Calculated properties

- tetragonal MnF4 (I4_1/a), 300 K: r2SCAN+U phonon thermal conductivity 2.4 W/mK, lattice thermal conductivity κ_l in the absence of isotopic disorder 2.4 W/mK, lattice thermal conductivity at a grain size of 100 nm 1.9 W/mK, phonon thermal diffusivity 0.91 mm²/s, C_V 2.67 MJ/(m³ K), anharmonic linewidth/frequency (heat-capacity-weighted, %) 2.2
- tetragonal YPd4In3 (P4/mmm): DFT (r2SCAN) Re ε_r at 633 nm wavelength -2.3, imaginary part of the dielectric function at 633 nm 9.3
- rhombohedral BaTiO3 (R3m), Al on Ti's site: r2SCAN with HSE06 band edges (0/−1) CTL above the VBM 0.78 eV, (0/−1) CTL below the CBM 3.18 eV
- orthorhombic Cu2O (Imma), holes: HSE06 + SOC S at carrier concentration 1e+18 cm⁻³ and T = 600 K 733 μV/K, S at carrier concentration 1e+19 cm⁻³ and T = 600 K 544 μV/K, S at carrier concentration 1e+20 cm⁻³ and T = 600 K 348 μV/K, S at carrier concentration 1e+21 cm⁻³ and T = 600 K 174 μV/K
- LaIr5 contact to AlN(0001): r2SCAN with HSE06 band edges (remark: this method failed its lab check) Schottky barrier Φ_n 3.11 eV, Schottky barrier Φ_p 2.50 eV
- monoclinic PdAu2Sn4 (C2/m): DFT (r2SCAN) hyperbolic bandwidth 0.00 eV, average imaginary part of the interband relative permittivity (800–2500 nm) 53
- cubic NaEuTl2 (Fm-3m): DFT (r2SCAN) Eu 5d electron count per atom (filled states) 1.8, centroid of the occupied Eu 5d PDOS (E_F = 0) -2.52 eV, Eu 4f electron count per atom (filled states) 6.8, centroid of the occupied Eu 4f PDOS (E_F = 0) -0.39 eV, Tl 6s electron count per atom (filled states) 1.4, centroid of the occupied Tl 6s PDOS (E_F = 0) -6.42 eV
- monoclinic Sr2ZnWO6 (P2_1/c), electrons: HSE06 + SOC S at carrier concentration 1e+18 cm⁻³ and T = 600 K -792 μV/K, S at carrier concentration 1e+19 cm⁻³ and T = 600 K -594 μV/K, S at carrier concentration 1e+20 cm⁻³ and T = 600 K -396 μV/K, S at carrier concentration 1e+21 cm⁻³ and T = 600 K -206 μV/K
- orthorhombic Nb6VW (Amm2): DFT (r2SCAN) Nb 4d electron count per atom (filled states) 4.3, centroid of the occupied Nb 4d PDOS (E_F = 0) -1.78 eV, V 3d electron count per atom (filled states) 3.8, centroid of the occupied V 3d PDOS (E_F = 0) -1.44 eV, W 5d electron count per atom (filled states) 4.9, centroid of the occupied W 5d PDOS (E_F = 0) -1.93 eV
- hexagonal CrV4S8 (P6_3/mmc): r2SCAN shifted to the HSE06 gap refractive index at 589 nm (E ⊥ c) 3.76, index of refraction along c at a wavelength of 589 nm 3.12
- RbSc5S8 (C2/m): DFT (r2SCAN) ΔE(VB1–VB2) 0.00 eV
- hexagonal Cs2CO3 (P6_3/mmc): DFT (r2SCAN) (remark: has imaginary modes; without LO-TO splitting) highest phonon wavenumber at q = 0 (without LO–TO splitting) 1394 cm^-1
- hexagonal K3YSi2O7 (P6_3/mmc): DFT (r2SCAN) E_g (r2SCAN, no SOC) 4.17 eV
- Cu2V2O7 (P-1): DFT (r2SCAN) elastic tensor component C45 -2.6 GPa, elastic tensor component C46 -2.3 GPa, elastic tensor component C56 -2.7 GPa
- tetragonal Ni2B (I4/mcm), Al substitutional on B (Al_B), dopant: Al, 25%: AM05 (remark: doubtful: the k-mesh, or the interpolation on it, may be too coarse) DOS near E_F (about ±0.4 eV) 0.669 states/eV per atom
- triclinic C16H12N8Te2 (P-1): rVV10 (remark: without LO-TO splitting) highest phonon wavenumber at q = 0 (without LO–TO splitting) 3136 cm^-1
- AuCd2AlSe4 (I-42m), on the lattice of AgCd2AlSe4: N12 lowest zone-center optical phonon frequency (negative if imaginary) 11.33 cm^-1
- monoclinic AgP3Se6 (C2), holes: HSE06 + SOC S at carrier concentration 1e+18 cm⁻³ and T = 600 K 544 μV/K, S at carrier concentration 1e+19 cm⁻³ and T = 600 K 348 μV/K, S at carrier concentration 1e+20 cm⁻³ and T = 600 K 170 μV/K, S at carrier concentration 1e+21 cm⁻³ and T = 600 K 62 μV/K
- monoclinic CaLa2TiO6 (P2_1/c): DFT (r2SCAN) one-dimensional r.m.s. amplitude of vibration of calcium atoms at 298 K 0.071 Å, one-dimensional r.m.s. amplitude of vibration of lanthanum atoms at 298 K 0.079 Å, one-dimensional r.m.s. amplitude of vibration of titanium atoms at 298 K 0.067 Å, one-dimensional r.m.s. amplitude of vibration of oxygen atoms at 298 K 0.090 Å
- monoclinic Ti3CO (C2/c): PBEsol+DMFT at 600 K with a fixed double counting DMFT magnetic-ion character of the band-edge states (lesser of the two edge values, 0 if there is no gap or a broad band defines it) 0.00 %
- tetragonal Al3PAs2 (I-4m2), (110) in-plane biaxial strain of +0.8%: DFT (r2SCAN) lattice constant a 3.967 Å, lattice constant c 16.94 Å, mass per unit volume 3.261 g/cc, average distance from each atom to its closest neighbor 2.426 Å, minimum distance from Al to its nearest neighbors 2.398 Å, largest Al–ligand distance in the first coordination shell 2.453 Å
- orthorhombic ErPtGe2 (Immm): DFT (r2SCAN) average imaginary part of the interband relative permittivity (800–2500 nm) 21
- hexagonal Ba5Zn5In (P-6m2): DFT (r2SCAN) closest Zn–Zn contact distance 2.55 Å, d_NN(Ba–In) 3.50 Å, d_NN(Ba–Zn) 3.51 Å
- tetragonal ordered Sn0.5Ge0.5Se2 (P-42c), neutral Se monovacancy (V_Se), supercell of 24 atoms: DSH calculated maximum bandgap in the neighbourhood of the Fermi energy 1.730 eV, calculated energy gap between occupied and unoccupied states 1.730 eV